Task: estimate the r2SCAN+rVV10 result for MgGa2Te4 (space group R-3m).
Answer: atomic volume 30.7 Å3/atom

Q: What does GGA-PBEsol give for NiPt5Cu4Ga2 (space group C2/m)?
A: The atomic volume is 13.2 Å3/atom.

Q: What does r²SCAN give for HfZr3C4 (space group Pm-3m)?
A: The atomic volume is 12.9 Å3/atom.

Q: What does DFT-LDA give for pyrite-type CdO2?
A: The atomic volume is 12.1 Å3/atom.